Q: What does r²SCAN give for Ag8Al (space group P-31m) (spin-orbit: if heavy)?
A: The electrical resistivity of a square nanowire 8 nm wide at 300 K (r2SCAN, with any SOC correction) is 14.3 μΩ cm.